## Rb7Se8Th2 [P-1, no. 2]
r²SCAN+rVV10 results
magnetic moment: 0.00 μB per formula unit

## Ba4Bi2O [I4/mmm, no. 139]
r²SCAN+rVV10 results
magnetic moment: 0.00 μB/formula unit

## CoGeNS2 [P-3]
r²SCAN+rVV10 results
net magnetic moment: 0.00 μB per formula unit

## B4ReY [Cmmm, no. 65]
r2SCAN results
total spin moment per formula unit: 0.00 μB